| Compound | Symmetry | Case | Theory | Result |
|---|---|---|---|---|
| GaInMn$_6$C$_2$ | Fm-3m, no. 225 | +2% uniaxial strain along [001], other dimensions held | AM05 | electronic density of states near the Fermi level (within about 0.2 eV) 0.975 states/eV per atom; spin polarization P close to the Fermi level -12.65 %; maximum spin magnetic moment on a single atom 2.898 Bohr magnetons |
| GeSi2 | P6222 | - | r2SCAN-L | electronic density of states near the Fermi level (within about 0.2 eV) 0.377 states/eV per atom |